Crystal	Symmetry	System	Theory	Remark	Result
Ca4 Cl1 I1 N2	P-6m2	-	MACE-MPA-0+D3(BJ) (machine-learned potential)	without LO-TO splitting	highest Γ-point phonon frequency 425 1/cm
diamond cubic Si	-	defect pair of a substitutional antimony atom and the chlorine interstitial (Sb_Si–Cl_i)	DFT-HSE06	Sb_Si–Cl_i(+2) is lower with its parts further apart	association energy (positive = bound) for (Sb_Si–Cl_i)²⁺ from Sb_Si¹⁺ + Cl_i¹⁺ -0.45 eV
Bi2 Cs2 K2 Zn1	R-3m	-	r2SCAN + spin-orbit coupling	-	VB spin splitting 0.00 meV; valence-band spin-splitting coefficient α 0.00 eV Å; CB spin splitting 0.00 meV; conduction-band spin-splitting constant α 0.00 eV Å
infinite-layer LaNiO2	-	+1.6% [001] uniaxial strain	HISS	-	atomic volume 13 Å³/atom
Cu2 In2 Mg1 S5	Cm	-	r2SCAN + spin-orbit coupling	The undoped crystal's own electrons and holes change the coefficient by 10 μV/K or more up to 10¹⁹ per cm³ at 600 K and up to 10¹⁹ at 900 K, and the second set's often at heavier doping and lower temperature too. Those values, of which some even have their sign reversed, hang on the gap, and on giving electrons and holes the same relaxation time. r2SCAN usually makes a gap too narrow	undoped σ/τ along the least conducting axis at room temperature 0.00058 ×10¹⁸ per Ω m s; undoped σ/τ along the least conducting axis at 600 K 0.075 ×10¹⁸ per Ω m s; undoped σ/τ along the least conducting axis at 900 K 0.45 ×10¹⁸ per Ω m s
C9H7BrO2	P1	-	r2SCAN+rVV10	-	bulk modulus B_0 14 GPa
Mg1 N6 Si2 Sr4	Fddd	-	DFT-r2SCAN	-	calculated bandgap energy 2.5 eV
As1 La1 O3	P21/c	-	DFT-r2SCAN	-	conduction-band Fröhlich electron–phonon coupling constant 3.63; polaronic binding energy of a conduction electron 208 meV; Frohlich coupling strength for holes 5.18; polaronic binding energy of a hole 310 meV; average ħω_LO 54 meV
δ-Ni2Al3	P-3m1	-	DFT-r2SCAN	-	reflectivity for light of wavelength 450 nm 38 %; reflectivity for light of wavelength 550 nm 44 %; reflectivity for light of wavelength 633 nm 46 %; reflectivity for light of wavelength 650 nm 46 %
Ca2 O6 Ti1 V1	C2/m	-	r2SCAN+U	-	electron effective mass m* 0.97 m0
Al3 Cu2 Pt1 Zr3(10-10) surface	P-62m	thickness t = 5.7 Å	DFT-r2SCAN	-	⟨d_NN⟩ 2.529 Å; geometric slab thickness excluding atomic radii 4.470 Å; closest atom–atom distance 2.421 Å
CeNiMg3Al	Cmcm	-	MACE-MPA-0 (machine-learned potential)	-	E_form -0.1 eV/atom